First-principles data

PaPuO6 [I4/m] was studied in DFT (r2SCAN), where its hole mass (in the ab plane) equals 1.9 m_e and its hole mass (along c) equals 0.46 m_e.
Within DFT (r2SCAN), tetragonal Cs3Hg2F7 [I4/mmm, #139] is found to have a hole mass (in the ab plane) of 0.98 m_e.
CsRbMoS4 [P21/m] was studied in r2SCAN+rVV10, where its hole mass (along b) equals 0.84 m_e and its hole mass (at 2° from a) equals 1.4 m_e.
Within DFT (r2SCAN), trigonal CaAgCuF6 [P-31c, #163] is found to have a hole mass (in the ab plane) of 4.0 m_e and a hole mass (along c) of 3.4 m_e.